Calculated properties

Co2ZrIn intermetallic in Fm-3m, No. 225 by r²SCAN → rigidity modulus 87.3 GPa, elastic modulus (E) 216 GPa, Poisson's ratio (μ) 0.24, crystallographic density Dx 8.61 g/cm3, inverse volume compressibility 136 GPa, elastic anisotropy index Aᵁ 0.14
TiV3 intermetallic in Cmcm, No. 63 by r²SCAN → magnetization M 0.4 μB per atom
cubic YH2(111) on hexagonal MoSe2(0001), fit 2 by r2SCAN+rVV10 → d_min (film–substrate) 2.73 angstrom, dipole-induced potential shift at the interface -1.59 eV
Ru2MnGe in Fm-3m by r²SCAN (remark: without LO-TO splitting) → highest phonon wavenumber at q = 0 (without LO–TO splitting) 268 1/cm